Simulation summary

r2SCAN+rVV10 predicts that an YNi2(100)/body-centered cubic W(100) stack has a work of separation of 4.59 J/m², a shortest distance across of 2.35 Å and a contact potential of -0.384 eV. DD-RSH-CAM predicts that a silicon self-interstitial (Si(i)) in olivine-type Ca2SiSe4 has a transition level above valence band (-1/-2) of 4.06 eV and a transition level below conduction band (-1/-2) of 0.15 eV. r2SCAN+rVV10 with HSE06 band edges gives NiAl(110) on KBr(001) (rock salt structure) an electron barrier of 3.33 eV. r2SCAN+rVV10 gives La7C2Bi3 [Cmmm, #65] a resistivity times mean free path along worst axis of 123 ×10⁻¹⁶ Ω m². r2SCAN+rVV10 predicts that half-Heusler BiCoHf [F-43m, #216] has a volume of 19.2 Å³/atom. r²SCAN predicts that K2Ca3Si3O10 [C2/c] (at 300 K) has a lattice thermal conductivity (a) of 1.8 W/(m K), a lattice thermal conductivity (b) of 1.3 W/(m K) and a lattice thermal conductivity (c) of 1.6 W/(m K). r2SCAN+rVV10 predicts that C14H10CoN8O2 [C2/m] has a mean Bader basin volume (Co) of 8.8 Å³, a mean Bader basin volume (C) of 10.6 Å³, a mean Bader basin volume (O) of 15.3 Å³, a mean Bader basin volume (N) of 16.2 Å³ and a mean Bader basin volume (H) of 5.9 Å³. r2SCAN+rVV10 gives AuPb2Sn intermetallic [I-42m, #121] a formation energy of -0.05 eV/atom. r2SCAN shifted to the HSE06 gap gives sodium calcium osmium oxide (Na2CaOsO6) [P2_1/c, #14] a calculated onset above band gap of 0.26 eV, an onset of direct absorption at 10 per μm of 2.81 eV, a direct absorption at 589 nm of 0.00 per μm and an efficiency of an ideal solar cell 0.5 μm thick by direct absorption of 11.6 %. r2SCAN+U gives RaCo2F6 [P-31m] an electron density of states mass of 19 m_e, an effective density of conduction states at 300 K of 2.1e+21 per cm³, a distance to the next conduction band of its spin of 0.00 eV, a distance to the conduction bottom of the other spin of 0.08 eV, a hole mass of 14 m_e and a hole density of states mass of 8.3 m_e. r2SCAN+U and HSE06 predicts that magnesium nickel aluminum oxide (MgNiAl4O8) [R3m, #160] (remark: signs depend on the cell's orientation) has a piezoelectric stress coefficient (e15) of -0.21 C/m², a piezoelectric stress coefficient (e22) of 0.26 C/m², a piezoelectric stress coefficient (e31) of -0.12 C/m² and a piezoelectric stress coefficient (e33) of 0.39 C/m². r2SCAN + spin-orbit coupling predicts that holes in cubic CsPbCl3 [Pm-3m] has a Seebeck coefficient at 600 K (doping 1e+18 per cm³) of 363 μV/K, a Seebeck coefficient at 600 K (doping 1e+19 per cm³) of 180 μV/K and a Seebeck coefficient at 600 K (doping 1e+20 per cm³) of 63 μV/K. r2SCAN+rVV10 predicts that an Ir(100)/TbTe(100) stack has a work of separation of 3.35 J/m², a shortest distance across of 2.63 Å and a contact potential of 2.41 eV. HSE predicts that NpAsTe [P4/nmm, #129] (under uniaxial strain of +3% in the [001] direction, other dimensions fixed) has a magnetic moment of 1.17 μB/atom. r2SCAN+rVV10 predicts that europium gold antimonide (EuAuSb) [P6_3/mmc, #194] has a bulk modulus of 60 GPa. r²SCAN gives silver zinc vanadium oxide (AgZnVO4) [I-4, #82] a largest longitudinal e of 0.27 C/m², a largest longitudinal d of 8.1 pC/N, a largest shear d of 24.9 pC/N, a size of hydrostatic d of 0.0 pC/N, a largest longitudinal g of 109 mV m/N and a largest thickness coupling k2 of 1.1 %. r2SCAN with HSE06 band edges gives substitutional tin on the antimony site (SnSb) in calcium copper antimonide (CaCuSb) [P6_3/mmc, #194] a transition level above valence band (0/-1) of 0.01 eV and a transition level below conduction band (0/-1) of 0.29 eV. r²SCAN gives Zn2TeO3F2 [Pnma, #62] (absolute temperature 300 K) a lattice thermal conductivity (a) of 2.2 W/(m K), a lattice thermal conductivity (b) of 3.5 W/(m K) and a lattice thermal conductivity (c) of 2.1 W/(m K). r²SCAN predicts that a random alloy of B0.933In0.067P [P63mc] has a mixing energy of 119.1 meV/atom, an interaction parameter of 3.830 eV per shared site, a density of 3.26 g/cm³ and a volume above Vegard's law of 0.2 %. MACE-MPA-0 (machine-learned potential) gives TaPt6Sn intermetallic [P4/mmm, #123] a lowest optical phonon at the zone centre (negative if imaginary) of 56.94 cm⁻¹. r²SCAN predicts that SrPtGeO6 [P-31c] has a Neel temperature of 291 K, a mean field temperature of 526 K, a Curie Weiss temperature of 515 K, a magnon bandwidth of 203 meV, a fastest magnon speed of 8.1 km/s and a slowest magnon speed of 1.2 km/s. r²SCAN predicts that cesium yttrium molybdenum oxide (CsYMo2O8) [P2/c, #13] has a field gradient Vzz (Cs) of 7.19 ×10²¹ V/m², a field gradient's asymmetry (Cs) of 0.41, a quadrupole coupling size (Cs) of 0.596 MHz, a highest NQR line (Cs) of 0.125 MHz, a field gradient Vzz (Y) of -6.62 ×10²¹ V/m² and a field gradient's asymmetry (Y) of 0.03. r²SCAN predicts that VPd6Au intermetallic [P4/mmm, #123] has a mean Bader charge (V) of 1.33 e, a mean Bader charge (Pd) of -0.19 e and a mean Bader charge (Au) of -0.21 e. r2SCAN+rVV10 gives NiS6F2 [C2/m, #12] a mean field temperature of 47 K, a Curie Weiss temperature of -47 K, a magnon bandwidth of 12 meV and a fastest magnon speed of 6.4 km/s.